tilasite (AsCaFMgO4) / r2SCAN meta-GGA / F 2p electron count per atom (filled states) 5.8 / VBM-referenced center of mass of the occupied F 2p partial DOS -3.10 eV
intermetallic Zr8Rh (I4/mmm, no. 139), at the lattice parameters of Nb8Rh / BEEF-vdW / electronic DOS in a window of about ±0.2 eV centered on the Fermi energy 1.228 states/eV per atom
intermetallic CaCdSn (P-62m, no. 189), conduction electrons / r2SCAN with spin–orbit coupling (remark: The undoped crystal's own electrons and holes change the coefficient by 10 μV/K or more up to 10²⁰ per cm³ at 300 K, up to 10²¹ at 600 K and up to 10²¹ at 900 K, and the second set's often at heavier doping and lower temperature too. Those values hang on the overlap, and on giving electrons and holes the same relaxation time. r2SCAN can close a real gap. HSE06 gives these bands no gap) / thermoelectric power (TEP) at 900 K with doping of 1e+18 per cubic centimetre -76 μV K⁻¹ / thermoelectric power (TEP) at 900 K with doping of 1e+19 per cubic centimetre -77 μV K⁻¹ / thermoelectric power (TEP) at 900 K with doping of 1e+20 per cubic centimetre -85 μV K⁻¹ / thermoelectric power (TEP) at 900 K with doping of 1e+21 per cubic centimetre -72 μV K⁻¹
intermetallic Cr3Mn (P4/mmm, no. 123) / r2SCAN meta-GGA / reflectance dip wavelength 570 nm / dip reflectance 41 %
calcium platinum zinc silicide (CaPt2ZnSi) (P4/nmm, no. 129) / r2SCAN meta-GGA / density of states at the Fermi energy including spin-orbit interaction 0.40 per eV per atom / cohesive energy with SOC 4.62 eV/atom
zirconium nitride (Zr4N) (Cmce, no. 64) / r2SCAN, for the best-conducting or the mean polarisation (remark: above a zero of ε1 at 0.29 eV that is too damped to count) / lowest plasmon energy ħω_p (highest-conductivity or averaged polarization) 16.33 eV
orthorhombic O5TiY2, temperature: 300 / r2SCAN meta-GGA / largest principal value of the r2SCAN BTE lattice thermal conductivity tensor at room temperature 10.45 W/(m K) / r2SCAN-BTE orientationally averaged lattice thermal conductivity at room temperature in the isotopically pure limit 7.74 W/(m K) / Γ_4ph/Γ_total of heat-carrying phonons at room temperature (r2SCAN, BTE) 2.9 % / phonon mean free path at 50% cumulative lattice thermal conductivity at room temperature (BTE, r2SCAN) 55.3 nm / r2SCAN-BTE κ_l ∥ a at room temperature 6.25 W/(m K) / BTE-calculated b-direction phonon thermal conductivity κ_ph at room temperature in r2SCAN 10.45 W/(m K)
P63/mmc GaS(0001) on C2/m HgCdO2(100) / r2SCAN+rVV10 / separation work 0.41 J/m^2 / shortest film–substrate distance 3.05 angstrom / interface dipole Δ -0.14 eV
cubic Cr (100)/cubic InSb (100) stack / r2SCAN+rVV10 (remark: this method failed a lab check: work of separation) / separation work 1.98 J/m^2
Bi3PoCl7 (P3m1) / r2SCAN+rVV10 / electron band mass 0.53 m_e
strontium osmium oxide (Sr7Os4O19) (C2/m, no. 12), (001) face, Sr-terminated, with O beneath / r2SCAN meta-GGA / surface formation energy 0.81 J/m^2
Ga2Ti7O6 (C2/m), at 300 K / r2SCAN meta-GGA / median free path of the heat carriers 42 nm / median v_g of heat-carrying phonons 3.5 km s⁻¹ / median relaxation time of heat-carrying phonons 11 ps
Tl3YAs2O6 (P-3m1) / r2SCAN shifted to the HSE06 gap / refractive index perpendicular to the c axis at 589 nm 2.25 / refractive index along the c axis at 589 nm 2.29
crystalline Sc on amorphous ZrO2 with 2 O/nm² between them / r2SCAN meta-GGA (remark: a learned potential made the glass; this method failed its lab check) / gate electrode EWF 3.319 eV
barium yttrium iridium oxide (Ba2YIrO6) (Fm-3m, no. 225) / r2SCAN meta-GGA / average phonon frequency ⟨ω⟩ 284 cm^-1 / Debye characteristic temperature from the first moment of the phonon spectrum 544 K / largest gap in the phonon spectrum 115 cm^-1 / ZPE 52.8 meV atom⁻¹ / isochoric specific heat capacity (298 K) 0.318 J/(g K)
intermetallic Gd5Sn3 (P63/mcm, no. 193) / r2SCAN meta-GGA / m(Sn) -0.16 Bohr magnetons
Tb5O4(SeO3)2Cl3 (C2/m) / r2SCAN meta-GGA / wavenumber of the most intense infrared band 345 cm^-1 / intensity of the strongest IR band 2125 km/mol / sum of infrared (IR) band intensities 12281 km/mol / max. polar LO freq. 946 cm^-1
GdO16RbSn12Sr2 (P3, no. 143) / r2SCANh / computed energy gap 2.65 eV
intermetallic LaIn2Bi3 (Cmmm, no. 65) / r2SCAN+rVV10 / intensity reflection coefficient at 450 nm 65 % / intensity reflection coefficient at 550 nm 66 % / intensity reflection coefficient at 633 nm 70 % / intensity reflection coefficient at 650 nm 70 %
a-HfO2 with a Ni3Zr overlayer / r2SCAN with HSE06 band edges (remark: a learned potential made the glass; doubtful) / hole barrier height 3.945 eV
barium copper tin selenide (BaCu2SnSe4) (Ama2, no. 40) / r2SCAN and r2SCAN+rVV10 / n_a 2.974 / n (E ∥ b) 2.761 / refractive index n_c (E ∥ c) 3.080
silver ruthenium oxide (Ag4RuO5) (P-1, no. 2) / r2SCAN meta-GGA / cell volume per atom 13.8 Å³ per atom
LaMn2O12Sr3W2 (P1, no. 1), temperature: 600 K / r2SCAN+U / frequency below which phonons contribute 50% of κ_L 50 cm^-1 / frequency below which phonons contribute 90% of κ_L 147 cm^-1
BaSrCu2Se2F2 (P4mm) / r2SCAN shifted to the HSE06 gap / computed E_onset − E_g 0.05 eV / direct absorption onset at α = 10 μm⁻¹ 3.49 eV / direct contribution to the absorption coefficient at 589 nm 0.00 per μm / theoretical maximum power conversion efficiency of a 0.5 μm thick solar cell from direct absorption 10.7 %